{"compound": "Ce₃CuSiS₇", "space_group": "#173", "method": "DFT (r2SCAN)", "electrons per atom (filled shells, S 3p)": 4.7, "band centre from the valence band top (filled shells, S 3p) [eV]": -3.46}